{"compound": "Sr2CoRhO6", "space_group": "C2/m, #12", "method": "r2SCAN+U", "isochoric heat capacity (50 K) [J/(mol K)]": 36, "isochoric heat capacity (100 K) [J/(mol K)]": 96, "isochoric heat capacity (200 K) [J/(mol K)]": 171, "isochoric heat capacity (298 K) [J/(mol K)]": 205, "isochoric heat capacity (600 K) [J/(mol K)]": 236, "isochoric heat capacity (1000 K) [J/(mol K)]": 244}
{"compound": "CoMn3", "space_group": "P4/nmm, #129", "method": "PBEsol+DMFT", "electronic heat capacity coefficient γ [mJ/(mol K²)]": 22.036}
{"compound": "ZrAgAu6", "space_group": "C2/m, #12", "method": "r2SCAN meta-GGA", "energy above hull [meV/atom]": 30, "cohesive energy [eV/atom]": 3.92, "states at Fermi level [per eV per atom]": 0.38, "unenhanced Sommerfeld coefficient [mJ/(mol K²)]": 7.12, "density [g/cm³]": 16.02, "formation energy with spin-orbit coupling [eV/atom]": -0.296}
{"compound": "Au5NiAs", "space_group": "P4/mmm", "method": "PBEsol+DMFT", "electronic heat capacity coefficient γ [mJ/(mol K²)]": 15.365}
{"compound": "SrCo12B6", "space_group": "R-3m, #166", "method": "r2SCAN meta-GGA", "energy above hull [meV/atom]": 22, "cohesive energy [eV/atom]": 5.21, "states at Fermi level [per eV per atom]": 0.47, "unenhanced Sommerfeld coefficient [mJ/(mol K²)]": 21.3, "density [g/cm³]": 7.50}
{"compound": "Sr5Ga5Bi", "space_group": "P-6m2, #187", "method": "r2SCAN meta-GGA", "energy above hull [meV/atom]": 69, "cohesive energy [eV/atom]": 2.93, "states at Fermi level [per eV per atom]": 0.14, "unenhanced Sommerfeld coefficient [mJ/(mol K²)]": 3.6, "density [g/cm³]": 5.39, "formation energy with spin-orbit coupling [eV/atom]": -0.614}
{"compound": "Ni6Pt5Ge", "space_group": "Immm, #71", "method": "r2SCAN meta-GGA", "energy above hull [meV/atom]": 37, "cohesive energy [eV/atom]": 5.16, "states at Fermi level [per eV per atom]": 1.11, "unenhanced Sommerfeld coefficient [mJ/(mol K²)]": 31.4, "density [g/cm³]": 14.94, "formation energy with spin-orbit coupling [eV/atom]": -0.141}
{"compound": "ZnCo2F6", "space_group": "P-31m", "method": "r2SCAN+U", "isochoric heat capacity (50 K) [J/(mol K)]": 29.7, "isochoric heat capacity (100 K) [J/(mol K)]": 89.1, "isochoric heat capacity (200 K) [J/(mol K)]": 163.8, "isochoric heat capacity (298 K) [J/(mol K)]": 192.6, "isochoric heat capacity (600 K) [J/(mol K)]": 216.0, "isochoric heat capacity (1000 K) [J/(mol K)]": 221.4}
{"compound": "Sn5SeS4", "space_group": "I4/mmm, #139", "method": "r2SCAN+rVV10", "energy above hull [meV/atom]": 88, "cohesive energy [eV/atom]": 3.66, "states at Fermi level [per eV per atom]": 0.012, "unenhanced Sommerfeld coefficient [mJ/(mol K²)]": 0.3, "density [g/cm³]": 5.38, "formation energy with spin-orbit coupling [eV/atom]": -0.414}
{"compound": "WVS4", "space_group": "Cm", "system": "sheet, 1 layer", "method": "PBEsol+DMFT", "electronic heat capacity coefficient γ [mJ/(mol K²)]": 7.764}
{"compound": "Ta2Cr2AlC3", "space_group": "P63/mmc", "system": "+1% biaxial strain in the (0001) plane", "method": "PBEsol+DMFT", "electronic heat capacity coefficient γ [mJ/(mol K²)]": 19.904}
{"compound": "Ta6FeGa2", "space_group": "P-62m", "method": "PBEsol+DMFT", "electronic heat capacity coefficient γ [mJ/(mol K²)]": 11.556}
{"compound": "Y2Ni2Cu", "space_group": "Immm", "method": "r2SCAN meta-GGA", "energy above hull [meV/atom]": 0.0, "cohesive energy [eV/atom]": 4.63, "states at Fermi level [per eV per atom]": 0.56, "unenhanced Sommerfeld coefficient [mJ/(mol K²)]": 6.55, "density [g/cm³]": 6.71}
{"compound": "NiBi3 alloyed with Ga at 7 of 24 Bi positions", "method": "r2SCAN meta-GGA", "remark": "it fails the test of stability", "volume change on forming from the elements [%]": -0.453, "heat of formation [eV/atom]": -0.00293, "energy above competing phases [eV/atom]": 0.18}
{"compound": "PtSO4 (platinum(II) sulfate)", "space_group": "P42/m, #84", "method": "r2SCAN meta-GGA", "isochoric heat capacity (50 K) [J/(mol K)]": 18.6, "isochoric heat capacity (100 K) [J/(mol K)]": 39.6, "isochoric heat capacity (200 K) [J/(mol K)]": 72.6, "isochoric heat capacity (298 K) [J/(mol K)]": 94.8, "isochoric heat capacity (600 K) [J/(mol K)]": 127.8, "isochoric heat capacity (1000 K) [J/(mol K)]": 141.0}
{"compound": "LaCoGeN", "space_group": "P4/nmm, #129", "system": "(100) face, 7.6 Å film", "method": "PBEsol+DMFT", "electronic heat capacity coefficient γ [mJ/(mol K²)]": 8.196}
{"compound": "Y10Ga3Sb3", "space_group": "P-62m, #189", "method": "r2SCAN meta-GGA", "energy above hull [meV/atom]": 2, "cohesive energy [eV/atom]": 4.45, "states at Fermi level [per eV per atom]": 0.46, "unenhanced Sommerfeld coefficient [mJ/(mol K²)]": 17.1, "density [g/cm³]": 5.61, "formation energy with spin-orbit coupling [eV/atom]": -0.869}
{"compound": "V2IrSi", "space_group": "Immm, #71", "method": "r2SCAN meta-GGA", "energy above hull [meV/atom]": 100, "cohesive energy [eV/atom]": 5.89, "states at Fermi level [per eV per atom]": 0.54, "unenhanced Sommerfeld coefficient [mJ/(mol K²)]": 5.12, "density [g/cm³]": 10.42, "formation energy with spin-orbit coupling [eV/atom]": -0.607}
{"compound": "langasite-type BNGS (Ba3Ga3NbSi2O14)", "method": "r2SCAN meta-GGA", "vibrational entropy (50 K) [J/(mol K)]": 41, "vibrational entropy (100 K) [J/(mol K)]": 138, "vibrational entropy (200 K) [J/(mol K)]": 324, "vibrational entropy (298 K) [J/(mol K)]": 476, "vibrational entropy (600 K) [J/(mol K)]": 810, "vibrational entropy (1000 K) [J/(mol K)]": 1086}
{"compound": "melt-quenched amorphous Ge–Si–Sb–S (50 at.% Ge, 7 at.% Si, 13 at.% Sb and 30 at.% S)", "method": "r2SCAN+rVV10", "remark": "a learned potential made the glass", "vibrational entropy at 300 K [k_B per atom]": 4.02, "zero-point energy [meV/atom]": 36.4}
{"compound": "Mg2PtBi", "space_group": "P4/mmm, #123", "method": "r2SCAN meta-GGA", "energy above hull [meV/atom]": 104, "cohesive energy [eV/atom]": 3.33, "states at Fermi level [per eV per atom]": 0.37, "unenhanced Sommerfeld coefficient [mJ/(mol K²)]": 3.48, "density [g/cm³]": 8.94, "formation energy with spin-orbit coupling [eV/atom]": -0.447}
{"compound": "SrRu2BP", "space_group": "I4mm, #107", "method": "r2SCAN meta-GGA", "energy above hull [meV/atom]": 0.0, "cohesive energy [eV/atom]": 5.53, "states at Fermi level [per eV per atom]": 0.22, "unenhanced Sommerfeld coefficient [mJ/(mol K²)]": 2.55, "density [g/cm³]": 6.34}
{"compound": "Y5InSn2", "space_group": "I4/mcm, #140", "method": "r2SCAN meta-GGA", "energy above hull [meV/atom]": 62, "cohesive energy [eV/atom]": 4.39, "states at Fermi level [per eV per atom]": 0.52, "unenhanced Sommerfeld coefficient [mJ/(mol K²)]": 9.92, "density [g/cm³]": 5.70, "formation energy with spin-orbit coupling [eV/atom]": -0.703}
{"compound": "Ta2RuRh", "space_group": "C2/m, #12", "method": "r2SCAN meta-GGA", "energy above hull [meV/atom]": 78, "cohesive energy [eV/atom]": 7.31, "states at Fermi level [per eV per atom]": 0.55, "unenhanced Sommerfeld coefficient [mJ/(mol K²)]": 5.16, "density [g/cm³]": 14.84, "formation energy with spin-orbit coupling [eV/atom]": -0.407}
{"compound": "Co2ZnSi", "space_group": "Fm-3m, #225", "system": "(110) face, 3.9 Å film", "method": "PBEsol+DMFT", "electronic heat capacity coefficient γ [mJ/(mol K²)]": 27.644}
{"compound": "Ru2GaGe", "space_group": "P4/mmm, #123", "method": "r2SCAN meta-GGA", "energy above hull [meV/atom]": 3, "cohesive energy [eV/atom]": 5.13, "states at Fermi level [per eV per atom]": 0.51, "unenhanced Sommerfeld coefficient [mJ/(mol K²)]": 4.80, "density [g/cm³]": 10.58}
{"compound": "CrRhPtPd", "space_group": "P4mm, #99", "system": "+1.5% biaxial strain in the (100) plane", "method": "PBEsol+DMFT", "electronic heat capacity coefficient γ [mJ/(mol K²)]": 21.952}
{"compound": "TiAlS3", "space_group": "Pnma", "method": "PBEsol+DMFT", "electronic heat capacity coefficient γ [mJ/(mol K²)]": 29.640}
{"compound": "hexagonal sodium phosphide (Na3P)", "method": "DFT (PBEsol)", "entropy at 298.15 K [J/(mol K)]": 144.48}
{"compound": "Sr2YPt4Sn3", "space_group": "P-4m2, #115", "method": "r2SCAN meta-GGA", "energy above hull [meV/atom]": 55, "cohesive energy [eV/atom]": 4.96, "states at Fermi level [per eV per atom]": 0.42, "unenhanced Sommerfeld coefficient [mJ/(mol K²)]": 9.9, "density [g/cm³]": 9.71, "formation energy with spin-orbit coupling [eV/atom]": -0.909}
{"compound": "chalcopyrite magnesium germanium phosphide (MgGeP2)", "method": "DFT (PBEsol)", "mean linear thermal expansion coefficient at 300 K [10⁻⁶/K]": 3.021, "mean Grüneisen parameter at 300 K": 0.372, "heat capacity at constant pressure at 300 K [J/(mol K)]": 87.32, "entropy at 298.15 K [J/(mol K)]": 105.44}
{"compound": "La2N", "space_group": "R-3m, #166", "method": "r2SCAN+rVV10", "energy above hull [meV/atom]": 27, "cohesive energy [eV/atom]": 5.47, "states at Fermi level [per eV per atom]": 0.32, "unenhanced Sommerfeld coefficient [mJ/(mol K²)]": 2.25, "density [g/cm³]": 6.19}